DFT results

RPBE run on ErPt₃Ga₂(0001) surface (space group P6₃/mmc) (remark: on (0001), nearest to Ga and Pt) finished: barrier to splitting gaseous CO2 in RPBE = 1.74 eV, energy of CO2's fragments side by side in RPBE = 1.25 eV, transition-state energy for splitting CO2 in RPBE = 1.74 eV